{"formula": "tetragonal Mg2VO3", "sg": "#139", "xc": "r2SCAN+U", "calculated density [g/cm^3]": 4.25, "formation energy with respect to competing phases [meV/atom]": 14}
{"formula": "rhombohedral Ta2Co3Au2 (0001) surface", "sg": "#166", "case": "t_film = 19.9 Å", "xc": "DFT-PBEsol", "remark": "doubtful: the cells may be in different spin or electronic states, so their differences needn't come from the stated change", "surface energy γ [J/m²]": 1.47}